{"compound": "Ga2PtMgBa", "space_group": "Imm2", "method": "DFT-r2SCAN", "energy above the convex hull [meV atom⁻¹]": 77, "cohesive energy (E_coh) [eV atom⁻¹]": 3.68, "N(EF) [per eV per atom]": 0.41, "bare linear specific-heat coefficient γb [mJ/(mol K²)]": 4.85, "mass density [g/cm^3]": 7.25, "SOC-corrected formation energy [eV atom⁻¹]": -0.641}